Calculated properties

Task: estimate the r2SCAN result for KCu₃O₂(AsO₄)₂ (space group C2/m).
Answer: total magnetic moment per formula unit 2.00 Bohr magnetons

Task: estimate the r2SCAN+U result for Ca4Mg3FeSi8O24 (space group P1).
Answer: total magnetic moment per formula unit 4.0 Bohr magnetons